Computed values

RuCoBaP₂ [I-4m2]; r²SCAN with the coupling to phonons; r2SCAN electronic specific heat coefficient γ, including any spin-orbit correction 4.43 mJ/(mol K²)
Mo₂FeS₄ [C2/c]; r²SCAN and HSE06; static dielectric constant 18.2
alpha-BeI₂ [Ibam], F on the I site; DD-RSH-CAM; (0/2−) CTL above the VBM 5.18 eV; (0/2−) CTL below the CBM 0.71 eV
La4AuO4I3 [Amm2]; r²SCAN + SOC; spin splitting of the valence band 29 meV; spin-orbit-induced spin splitting in the conduction band 8 meV; spin-splitting parameter α of the conduction band 0.27 eV Å
GaZnCuPt [F-43m]; DFT (r2SCAN); formation energy -0.38 eV atom⁻¹
Al₃NiSr [Pnma]; DFT (r2SCAN); unscreened free-electron (Drude) plasma energy 3.43 eV; lowest unscreened intraband plasma energy over electric-field directions 2.81 eV; lowest bulk plasmon energy 13.64 eV; solar absorptivity of the opaque material 42 %; visible light transmittance of a 10 nm film 25 %; spectral width of the hyperbolic regime 0.00 eV
Cu₆Mg₆Sr [Immm]; DFT (r2SCAN); (ρλ)_max (worst transport axis) 13.1 ×10⁻¹⁶ Ω m²
Ag2InAlO4 [P-3m1]; DFT (r2SCAN); r.m.s. amplitude of thermal vibration of O along the c-axis at T = 298 K 0.074 angstrom; 298 K rms displacement ⟨u_⊥c²⟩^(1/2) of oxygen atoms 0.082 angstrom
Zn₅MgO₆ [C2/m], (100) slab, film 6.4 angstroms in thickness; hybrid DFT (HSE06); average nearest-neighbor distance 2.115 angstrom; film thickness (nucleus to nucleus) 4.280 angstrom; shortest interatomic distance 2.102 angstrom
CaSe2O5 [C2/c]; DFT (r2SCAN); ∂Eg/∂p -26.6 meV/GPa; computed change in band gap per unit volumetric strain 0.68 eV; computed dE_g^dir/d ln V 1.67 eV; bulk modulus of elasticity 25.4 GPa
MoTiC [R3m], (11-20) slab, film 9.1 angstroms in thickness; MS-PBEl (remark: doubtful: it includes the strain energy of another functional's geometry); specific surface energy 3.10 J/m²
P42/mnm RuO2(100) on Pm-3m NbO(100); r²SCAN+rVV10; work of separation 4.67 J/m²; minimum distance across the interface d_min 1.94 angstrom; work function of the film minus that of the substrate 2.46 eV
SnSe₂ [R-3m]; r²SCAN+rVV10 shifted to the HSE06 gap; computed absorption onset relative to the band gap 0.80 eV; direct-transition absorption onset at α = 10 × 10⁴ cm⁻¹ 2.78 eV; direct absorption coefficient at 589 nm 2.0 per μm; ideal solar cell efficiency η (thickness L = 0.5 μm, direct absorption) 14.4 %
VAl₂Se₂S₂ [P-3m1]; r²SCAN+rVV10; B0 42 GPa
ZrSc₅As₆ [C2/m]; DFT (r2SCAN); Im ε_inter at ħω = 0.5 eV 2.3; Im ε_inter at ħω = 0.75 eV 5.2; Im ε_inter at ħω = 1 eV 8.9; Im ε_inter at ħω = 1.25 eV 9.8; Im ε_inter at ħω = 1.5 eV 10; Im ε_inter at ħω = 2 eV 13
α-TeO₂, O 1s; hybrid DFT (HSE06); binding energy below the valence band edge 527.49 eV
SnPd₄Y₂Si₃ [Amm2]; hybrid DFT (HSE06); formation energy -1.00 eV atom⁻¹
Yb2C3 [I-43d]; DFT (r2SCAN); absorption cross section per particle volume (C_abs/V) for a small sphere immersed in water, 400 to 700 nm 42 μm²/μm³; absorption cross section per particle volume (C_abs/V) for a small sphere immersed in water, 700 to 1350 nm 8.6 μm²/μm³
CuP₄Se₄I [Cmce]; hybrid DFT (HSE06); computed band gap Eg 2.48 eV
Zn₂CdSeTe₂ [P2], +2.4% [010] uniaxial strain; hybrid DFT (HSE06); longest Te–neighbour distance in the first coordination sphere 2.858 angstrom; average lateral strain -0.793 %
ZrCdAc₂O₆ [P2₁/c]; hybrid DFT (HSE06); computed minimum vertical gap between the valence and conduction bands 5.65 eV; computed band-gap energy (incl. SOC) 5.09 eV; computed minimum direct band gap with spin-orbit coupling 5.60 eV
TaAs₂ (20-1) (C2/m) on a SiO₂ (001) (I-42d) substrate; r²SCAN+rVV10; minimum distance across the interface d_min 1.86 angstrom; interface dipole (ID) -1.93 eV
Nb5Mn4Ru [P4/mmm]; DFT (r2SCAN); atomic volume 14.5 Å³/atom
AlCuHo [P-62m]; DFT (r2SCAN); electric field gradient (EFG) Vzz at aluminum nuclei 0.62 ×10²¹ V/m²; EFG asymmetry (Al) 0.02; magnitude of CQ(Al) 2.19 MHz; frequency of the uppermost Al NQR line 0.657 MHz